Calculated properties

[r2SCAN meta-GGA] Co5Al [C2/m]: magnetic moment on the aluminum atom = -0.07 μ_B
[r2SCAN meta-GGA] tetragonal double perovskite GaSr2SbO6: average linear thermal expansivity at T = 300 K = 9.7 10⁻⁶/K, average linear CTE (300–1000 K) = 11.2 10⁻⁶/K, fully quasi-harmonic thermal expansion coefficient at 300 K = 10.3 10⁻⁶/K, mode-averaged Grüneisen parameter ⟨γ⟩ at T = 300 K = 1.76, thermal pressure slope α_V·K_T at 300 K = 4.8 MPa/K, zero-point volume expansion = 0.79 % of volume
[r2SCAN meta-GGA] Sc2PtSi (scandium platinum silicide) [Amm2]: computed fundamental gap including spin–orbit effects = 0.00 eV
[r²SCAN+rVV10] bilayer of HfS3 (remark: this method failed a lab check: work of separation): separation work = 0.33 J/m2
[r2SCAN meta-GGA] Ta-V-W-Mo compound TaV2W3Mo6 [Cmmm]: unscreened Drude plasma frequency ħω_p = 6.47 eV, minimum unscreened plasma energy over polarizations = 6.02 eV, ħω of the lowest plasmon = 10.86 eV, −ε′/ε″ (633 nm) = 0.08, solar absorptance α_s (opaque) = 34 %, visible transmittance T_vis at a film thickness of 10 nm = 16 %
[r2SCAN meta-GGA] Cu5Au6As (copper gold arsenide) [Immm]: principal EFG component V_zz at the As site = 5.79 ×10²¹ V/m², asymmetry parameter η of the As EFG tensor = 0.19, magnitude of C_Q(As) = 43.5 MHz, maximum arsenic nuclear quadrupole resonance (NQR) frequency = 21.9 MHz
[r2SCAN meta-GGA] TiCo5 [Cmmm]: intraband plasma frequency = 4.30 eV, Fermi-surface rms average of v_F = 3.55 ×10⁵ m/s, product of resistivity and mean free path = 10.9 ×10⁻¹⁶ Ω m², ω_p,min = 3.35 eV, maximum Drude plasma frequency = 4.98 eV, ρ × λ (best axis) = 8.12 ×10⁻¹⁶ Ω m²
[r²SCAN+rVV10] Ag4Sb3Se8 [R-3m]: ρλ product along the least favorable axis = 29.1 ×10⁻¹⁶ Ω m²